Calculated properties

Q: What does HSE06 give for C2H14F4N2O2V [P-1]?
A: The magnitude of the largest V magnetic moment within atomic spheres is 0.73 μB and the magnitude of the largest O magnetic moment within atomic spheres is 0.11 μB.

Q: What does HSE06 give for BaRhO2 [Cmcm]?
A: The magnitude of the largest Rh magnetic moment within atomic spheres is 0.28 μB.

Q: What does HSE06 give for MgO18Sr6W4 [P1]?
A: The magnitude of the largest W magnetic moment within atomic spheres is 0.35 μB.

Task: estimate the HSE06 result for GaMg2O6Pt [R3].
Answer: magnitude of the largest Pt magnetic moment within atomic spheres 0.35 μB and magnitude of the largest O magnetic moment within atomic spheres 0.11 μB

Q: What does HSE06 give for SrNiO3 [Pm-3m]?
A: The magnitude of the largest Ni magnetic moment within atomic spheres is 1.05 μB and the magnitude of the largest O magnetic moment within atomic spheres is 0.37 μB.

Task: estimate the HSE06 result for F6MgO2V2 [P1].
Answer: magnitude of the largest V magnetic moment within atomic spheres 0.76 μB and magnitude of the largest O magnetic moment within atomic spheres 0.12 μB

Q: What does HSE06 give for CoO14S2Te2Y2 [P-1]?
A: The magnitude of the largest Co magnetic moment within atomic spheres is 2.63 μB.

Task: estimate the HSE06 result for SrPa(BO3)2 [R-3].
Answer: magnitude of the largest Pa magnetic moment within atomic spheres 0.81 μB

Task: estimate the HSE06 result for CsF3MnO3P [P2_1].
Answer: magnitude of the largest Mn magnetic moment within atomic spheres 3.25 μB

Task: estimate the HSE06 result for Ba4Mn2O10Pt [Cmce].
Answer: magnitude of the largest Mn magnetic moment within atomic spheres 2.50 μB

Q: What does HSE06 give for Cl6UV [C2/m]?
A: The magnitude of the largest V magnetic moment within atomic spheres is 2.45 μB and the magnitude of the largest U magnetic moment within atomic spheres is 1.90 μB.

Q: What does HSE06 give for CoLi2O6Si2 [Fdd2]?
A: The magnitude of the largest Co magnetic moment within atomic spheres is 2.51 μB.